First-principles data

[r²SCAN+U shifted to the HSE06 gap] NaMo3O4(PO4)3 (space group P-1): refractive index at 589 nm in a direction 33° from the a axis = 1.91, index of refraction at 589 nm for light polarized 37° from the c-axis = 1.95, index of refraction at 589 nm along a principal axis tilted 36° from b = 2.06
[r²SCAN shifted to the HSE06 gap] Mg4N2S (space group Cmcm): real part of the refractive index for E ∥ a at 589 nm = 2.45, refractive index along the b axis at 589 nm = 2.41, real part of the refractive index for E ∥ c at 589 nm = 2.47
[r²SCAN shifted to the HSE06 gap] Cs2RbOsO4 (space group C2, no. 5): refractive index along the b axis at 589 nm = 1.83, index of refraction at 589 nm for light polarized 16° from the c-axis = 2.06, refractive index at 589 nm in a direction 60° from the a axis = 2.09
[r²SCAN+U shifted to the HSE06 gap] NaFePO4 (space group Pnma, no. 62): real part of the refractive index for E ∥ a at 589 nm = 1.70, refractive index along the b axis at 589 nm = 1.71, real part of the refractive index for E ∥ c at 589 nm = 1.71 [expt.: refractive index = 1.695 (maricite, at 589 nm)]